Calculated properties

1. tetragonal HgSe2Zn (No. 115): PBEsol unit cell volume 102.1 Å³, number of atoms in the cell 4